Simulation summary

Q: What does DFT (r2SCAN) give for orthorhombic Zr3Cu2Zn4 [Cccm]?
A: The magnetic moment per atom is 0.02 μB/atom.

Q: What does r2SCAN+rVV10 give for C14H11IN2S [P-1]?
A: The volume is 11.0 Å^3/atom.